Within r2SCAN+rVV10 with HSE06 band edges, P-6m2 InSe(0001) on Fm-3m CaF2(111) is found to have a band offset VBM(film) − VBM(substrate) of 4.02 eV and a band offset CBM(film) − CBM(substrate) of -4.37 eV.
Al2TeSeCl2 (space group Cm) was studied in r2SCAN+rVV10, where its convex hull distance ΔE_hull equals 34 meV per atom, its cohesive energy equals 3.77 eV/atom, its density equals 3.21 g/cc and its formation energy E_f calculated with spin–orbit coupling (SOC) equals -1.215 eV/atom.